DFT results

crystal & symmetry & method & result \\
\hline
C4H6K2MoO11 & P21 & r²SCAN+U+rVV10 & effective mass of electrons along the crystallographic c axis 25 m0 \\
CaTiSeO6 & P-31c & DFT-r2SCAN & m_e* (∥ ab) 0.88 m0; effective mass of electrons along the crystallographic c axis 5.9 m0 \\
Tb3O2(SeO3)2Cl & Pnma & DFT-r2SCAN & electron effective mass along a 2.4 m0; effective mass of electrons along the crystallographic c axis 4.5 m0; effective mass of electrons along the crystallographic b axis 4.9 m0 \\
Na6HCl5 & C2/m & DFT-r2SCAN & electron mass 2° off the ab-plane normal 1.2 m0; electron effective mass at 2° from the a axis 2.2 m0; effective mass of electrons along the crystallographic b axis 2.5 m0 \\
MgFeF4 & Cmmm & r²SCAN+U & effective mass of electrons along the crystallographic c axis 3.0 m0; effective mass of electrons along the crystallographic b axis 4.5 m0; electron effective mass along a 5.1 m0 \\
Na8AmSi6O18 & R-3m & DFT-r2SCAN & m_e* (∥ ab) 16 m0 \\
AgCuBrCl2 & P-1 & r²SCAN+rVV10 & electron effective mass along a direction 15° from [1−10] 9.1 m0; electron effective mass along a direction 14° from [10−1] 15 m0 \\
CsAgTe & P-6m2 & r²SCAN+rVV10 & m_e* (∥ ab) 0.092 m0; effective mass of electrons along the crystallographic c axis 0.48 m0 \\
gamma-CuMoO4 & - & DFT-r2SCAN & electron mass 40° off the ab-plane normal 2.2 m0; electron effective mass at 26° from the a axis 9.6 m0 \\
FeCrO3 & R-3 & r²SCAN+U & m_e* (∥ ab) 4.1 m0; effective mass of electrons along the crystallographic c axis 4.8 m0 \\
CmFeAsO & P4/nmm & DFT-r2SCAN & m_e* (∥ ab) 1.7 m0; effective mass of electrons along the crystallographic c axis 7.5 m0 \\
C28H24N6 & P-1 & r²SCAN+rVV10 & effective electron mass along a direction 11° from [010] 1.7 m0; electron effective mass along a direction 24° from [1−11] 8.4 m0; effective mass of electrons at an angle of 9° to the normal of the (100) plane 10 m0 \\
C24H28LiN8S4Sm & I-4 & r²SCAN+rVV10 & m_e* (∥ ab) 3.6 m0 \\
Sr2MnMoO6 & I4/m & r²SCAN+U & m_e* (∥ ab) 0.82 m0 \\
CaGaAlS4 & Cmcm & DFT-r2SCAN & electron effective mass along a 0.49 m0; effective mass of electrons along the crystallographic c axis 0.49 m0; effective mass of electrons along the crystallographic b axis 0.57 m0 \\
Cu2VO3(AsO4) & Cm & DFT-r2SCAN & effective mass of electrons at an angle of 11° to the normal of the (100) plane 4.8 m0; m_e* (11° from [001]) 6.0 m0 \\
Ca3In2Sb4 & Pnnm & r²SCAN+rVV10 & effective mass of electrons along the crystallographic c axis 0.16 m0; effective mass of electrons along the crystallographic b axis 0.43 m0; electron effective mass along a 0.67 m0 \\
Li2(OH)Cl & P4mm & r²SCAN+rVV10 & m_e* (∥ ab) 0.47 m0; effective mass of electrons along the crystallographic c axis 0.62 m0 \\
K(H2)(SH) & Pmc21 & r²SCAN+rVV10 & electron effective mass along a 0.82 m0; effective mass of electrons along the crystallographic c axis 1.6 m0; effective mass of electrons along the crystallographic b axis 6.1 m0 \\
Ni5P6TeO24 & R3 & r²SCAN+U & m_e* (∥ ab) 3.4 m0 \\
Ba3Ga2O6 & I4/mmm & DFT-r2SCAN & m_e* (∥ ab) 0.32 m0; effective mass of electrons along the crystallographic c axis 1.1 m0 \\
PrAsTe & Pnma & r²SCAN+rVV10 & effective mass of electrons along the crystallographic b axis 0.19 m0; electron effective mass along a 0.20 m0; effective mass of electrons along the crystallographic c axis 0.20 m0 \\
LiY2CrO6 & P21/c & r²SCAN+U & effective mass of electrons along the crystallographic b axis 1.8 m0; effective mass of electrons along the crystallographic c axis 6.2 m0; effective electron mass along a* 24 m0 \\
SrBr2·H2O & Pnma & DFT-r2SCAN & effective mass of electrons along the crystallographic b axis 0.31 m0; effective mass of electrons along the crystallographic c axis 0.34 m0; electron effective mass along a 0.34 m0 \\
CsAc2F7 & Cmmm & DFT-r2SCAN & effective mass of electrons along the crystallographic c axis 0.55 m0; electron effective mass along a 0.55 m0; effective mass of electrons along the crystallographic b axis 0.61 m0 \\
NaLiPb2Br6 & R3 & r²SCAN+rVV10 & m_e* (∥ ab) 1.4 m0; effective mass of electrons along the crystallographic c axis 1.6 m0 \\
Cs2RbKF4 & P2/m & DFT-r2SCAN & effective mass of electrons along the crystallographic b axis 0.44 m0; electron effective mass along a 0.45 m0; effective mass of electrons along the ab-plane normal 0.50 m0 \\
CaCe2Br6 & C2/m & r²SCAN+rVV10 & effective mass of electrons along the crystallographic b axis 13 m0; electron effective mass along a direction 25° from [101] 33 m0 \\
C12H8CdN8S2 & P-1 & r²SCAN+rVV10 & electron effective mass along a direction 12° from [10−1] 3.1 m0; electron effective mass along a direction 23° from [101] 6.2 m0; electron effective mass at 13° from the normal to the ac plane 22 m0 \\
KTlPdBr4 & Pmmm & r²SCAN+rVV10 & effective mass of electrons along the crystallographic b axis 0.51 m0; effective mass of electrons along the crystallographic c axis 0.58 m0; electron effective mass along a 4.6 m0 \\
K2VAs2 & Ibam & r²SCAN+rVV10 & effective mass of electrons along the crystallographic c axis 0.11 m0; effective mass of electrons along the crystallographic b axis 3.8 m0; electron effective mass along a 13 m0 \\
Sr2Ca6Mn7TiO24 & P1 & r²SCAN+U & electron effective mass along a direction 6° from [101] 0.42 m0; electron effective mass along a direction 6° from [10−1] 0.43 m0; effective mass of electrons along the crystallographic b axis 16 m0 \\